Ba₂Pd₅Ga₄ (#69); r2SCAN meta-GGA; states at the Fermi level 0.51 per eV per atom